Simulation summary

Cs$_{3}$Cu$_{2}$I$_{5}$ (Pnma) was studied in r2SCAN+rVV10, where its hull distance equals 0.0 meV/atom, its energy of cohesion equals 2.95 eV per atom, its mass density equals 4.67 g cm⁻³ and its heat of formation with spin-orbit effects included equals -1.150 eV per atom.
FrLiO$_{4}$S (Pnma) was studied in r²SCAN, where its hull distance equals 0.0 meV/atom, its mass density equals 4.64 g cm⁻³ and its heat of formation with spin-orbit effects included equals -2.037 eV per atom.
Within r2SCAN+rVV10, Ba$_{2}$Br$_{8}$CsY (P2/m) is found to have a hull distance of 93 meV/atom, an energy of cohesion of 4.05 eV per atom and a mass density of 4.18 g cm⁻³.
Within r²SCAN, Na$_{2}$(H$_{2}$SeO$_{3}$)(SeO$_{4}$)·H$_{2}$O (Cmc2$_{1}$) is found to have a hull distance of 0.0 meV/atom, an energy of cohesion of 3.64 eV per atom and a mass density of 3.06 g cm⁻³.
Within r²SCAN, AuBrF$_{8}$Rb$_{2}$ (Immm) is found to have a hull distance of 2 meV/atom, an energy of cohesion of 2.95 eV per atom, a mass density of 4.84 g cm⁻³ and a heat of formation with spin-orbit effects included of -1.854 eV per atom.
Within r2SCAN+rVV10, Cl$_{4}$K$_{2}$Sr (Pbam) is found to have a hull distance of 18 meV/atom, an energy of cohesion of 3.85 eV per atom and a mass density of 2.38 g cm⁻³.
AsCsH$_{2}$O$_{3}$S (Cm) was studied in r²SCAN, where its hull distance equals 43 meV/atom, its energy of cohesion equals 3.73 eV per atom and its mass density equals 3.34 g cm⁻³.
Within r2SCAN+rVV10, C$_{16}$H$_{12}$CdN$_{6}$S$_{4}$ (P2$_{1}$/c) is found to have a hull distance of 239 meV/atom, an energy of cohesion of 4.94 eV per atom and a mass density of 1.82 g cm⁻³.